Cu2MgS2 (P-3m1, trigonal); r2SCAN meta-GGA; density: 4.62 g/cm3; energy relative to the most stable decomposition products: 62 meV atom⁻¹
SrAc2S4 (Cc, monoclinic); r2SCAN meta-GGA; formation energy: -2.5 eV/atom
CaPd3Ge2 (Imma); r2SCAN meta-GGA; magnetization M: 0.0 Bohr magnetons per atom
ZnGeN2 (R-3m), -1.2% biaxial strain in the (0001) plane; DFT (PBE); hole effective mass m_h* harmonically averaged over directions: 0.627 m_0; strain energy E_s: 4.319 meV atom⁻¹; average in-plane normal stress (+ tensile, − compressive): -5.892 GPa
Ba2SrI6 (P-62m); vdW-DF-cx; density: 5.36 g/cm3; energy relative to the most stable decomposition products: -7 meV atom⁻¹
In2NAs (P3m1); AM05 (remark: doubtful: it includes the strain energy of another functional's geometry); formation energy: 0.1 eV/atom
hcp Hf (P63/mmc), at 3 GPa; DFT-LDA; lowest ω_opt(Γ) (< 0 if imaginary): 73.84 cm^-1
scandium digermanide (Cmcm, orthorhombic); r²SCAN with the coupling to phonons; r2SCAN Sommerfeld coefficient: 3.90 mJ/(mol K²)
AgMoO2F4 (C2/m, monoclinic); r²SCAN+U; density: 4.24 g/cm3; energy relative to the most stable decomposition products: 13 meV atom⁻¹
ScNbN2 (P63/mmc); r2SCAN meta-GGA; density: 6.38 g/cm3; energy relative to the most stable decomposition products: -116 meV atom⁻¹; cohesion energy: 6.88 eV/atom
Rb2ReBr6 (Fm-3m); r²SCAN+rVV10; site magnetic moment (max.): 1.97 μB; μ_0M_s: 0.00 T; energy change from FM to the most stable non-FM ordering: -17.4 meV per magnetic atom
BaInGeH (R-3m, rhombohedral); r²SCAN+rVV10; magnetization M: 0.0 Bohr magnetons per atom